DFT results

Calculations on the Zr_Ga defect in gallium monoarsenide (growth conditions giving the lowest defect formation energy) with r²SCAN with HSE06 band edges yield a formation energy for EF in the middle of the band gap of 2.26 eV. With r²SCAN with HSE06 band edges, we obtain for the Al_Sn defect in Cu2CdSnSe2S2 [C2, monoclinic] (growth conditions giving the lowest defect formation energy) a formation energy for EF in the middle of the band gap of 0.64 eV. With r²SCAN with HSE06 band edges, we obtain for the V_Ga defect in AgCd2GaS4 [I-42m, tetragonal] (growth conditions giving the lowest defect formation energy) (remark: further charges may be stable) a formation energy for EF in the middle of the band gap of 2.55 eV. With r²SCAN with HSE06 band edges, we obtain for the V_Cu defect in Tb3CuSnS7 [P63, hexagonal] (growth conditions giving the lowest defect formation energy) a formation energy for EF in the middle of the band gap of 0.46 eV. Calculations on the Ge_Sb defect in RbSb2 [C2/m, monoclinic] (4i, frac. coords. 0.1 0 0.61, growth conditions minimizing the defect's E_form) with r²SCAN+rVV10 with HSE06 band edges yield a formation energy for EF in the middle of the band gap of 0.27 eV. Calculations on the V_Se defect in Ga2TeSe2 [I41md, tetragonal] (growth conditions giving the lowest defect formation energy) with r²SCAN+rVV10 with HSE06 band edges yield a formation energy for EF in the middle of the band gap of 1.62 eV. With r²SCAN with HSE06 band edges, we obtain for the H_i defect in antiperovskite Ca3BiN [Pm-3m, cubic] (growth conditions giving the lowest defect formation energy) (remark: further charges may be stable) a formation energy for EF in the middle of the band gap of 0.64 eV. With r²SCAN with HSE06 band edges, we obtain for the H_i defect in ordered CaSe0.2S0.8 [C2/m, monoclinic] (growth conditions giving the lowest defect formation energy) a formation energy for EF in the middle of the band gap of 1.91 eV. Calculations on the Li_Ca defect in CaAgScS3 [P21/m, monoclinic] (growth conditions giving the lowest defect formation energy) with r²SCAN with HSE06 band edges yield a formation energy for EF in the middle of the band gap of -0.07 eV. With r²SCAN with HSE06 band edges, we obtain for the Co_Cu defect in SrCu2GeSe4 [Ama2, orthorhombic] (growth conditions giving the lowest defect formation energy) (remark: further charges may be stable) a formation energy for EF in the middle of the band gap of 0.78 eV. With r²SCAN with HSE06 band edges, we obtain for the Sn_Zn defect in inverse spinel dizinc stannate [Imma, orthorhombic] (growth environment most conducive to this defect, lattice site 4c (0.25, 0.25, 0.25)) (remark: further charges may be stable) a formation energy for EF in the middle of the band gap of -1.40 eV. With r²SCAN with HSE06 band edges, we obtain for the Al_i defect in ordered In0.25Al0.75P [P-43m, cubic] (growth conditions giving the lowest defect formation energy) (remark: further charges may be stable) a formation energy for EF in the middle of the band gap of 3.29 eV. Calculations on Er on Al's site in Al2SiO5 [Pnnm] (site 4e at 0 0 0.24, in the growth that favours it most) with r²SCAN with HSE06 band edges yield a formation energy for EF in the middle of the band gap of 2.14 eV. With r²SCAN+rVV10 with HSE06 band edges, we obtain for the Mg_Al defect in AgMg2AlTe4 [I-42m, tetragonal] (growth conditions giving the lowest defect formation energy) a formation energy for EF in the middle of the band gap of 0.12 eV. With r²SCAN with HSE06 band edges, we obtain for the La_Ca defect in Ca4AsPO [I4mm, tetragonal] (Wyckoff position 2a at (0, 0, 0.35), chemical potentials most favourable to the defect) a formation energy for EF in the middle of the band gap of -0.29 eV. With r²SCAN with HSE06 band edges, we obtain for the Dy_Sr defect in strontium zincate [Pnma, orthorhombic] (growth conditions giving the lowest defect formation energy) a formation energy for EF in the middle of the band gap of 0.06 eV.